crystal; symmetry; method; result
Cu2InGaTe4; I-4, tetragonal; r2SCAN+rVV10; "rms displacement along one axis at 298 K (Cu) 0.130 Å; rms displacement along one axis at 298 K (In) 0.116 Å; rms displacement along one axis at 298 K (Ga) 0.112 Å; rms displacement along one axis at 298 K (Te) 0.106 Å"
CuAuAl2O4; P-6m2, hexagonal; r²SCAN; "rms displacement along one axis at 298 K (Cu) 0.089 Å; rms displacement along one axis at 298 K (Au) 0.064 Å; rms displacement along one axis at 298 K (Al) 0.059 Å; rms displacement along one axis at 298 K (O) 0.064 Å"
MgNiGe2O6; C2/c, monoclinic; r2SCAN+U; "rms displacement along one axis at 298 K (Mg) 0.081 Å; rms displacement along one axis at 298 K (Ni) 0.070 Å; rms displacement along one axis at 298 K (Ge) 0.067 Å; rms displacement along one axis at 298 K (O) 0.087 Å"
monoclinic SiP2O7; -; r²SCAN; "rms displacement along one axis at 298 K (Si) 0.058 Å; rms displacement along one axis at 298 K (P) 0.055 Å; rms displacement along one axis at 298 K (O) 0.078 Å"